Computed values

At the PBE+D3(BJ) level, ordered Hf$_{0.5}$Zr$_{0.5}$SeTe (No. 10) shows a cell volume V of 158.9 Å³, a number of atoms in the cell of 6 and a volume per atom of 26.49 Å³.

At the r²SCAN level, BaCaBiBr (No. 166) shows a cell volume V (hexagonal axes, 24 atoms) of 956.8 Å³ and a volume per atom of 39.87 Å³.